Simulation summary

Within r2SCAN, TaNi₆Sn (P4/mmm) ((110) in-plane biaxial strain of +2%, no out-of-plane cell relaxation) is found to have an average DOS within approximately ±0.2 eV of the Fermi level of 0.586 states/eV per atom, a ΔE vs. the undeformed cell of 14.16 meV per atom and an average in-plane normal stress (+ tensile, − compressive) of 8.683 GPa.